DFT results

At the DFT (r2SCAN) level, the Zr-Ir-Au compound Zr2IrAu (space group Pmc21) shows a conventional cell volume (8 atoms) of 155.5 Å³ and a volume per atom of 19.43 Å³.

At the hybrid DFT (HSE06) level, cadmium sulfide (CdS) (space group R3m) shows a unit cell volume (hexagonal axes, Z = 12) of 611.9 Å³.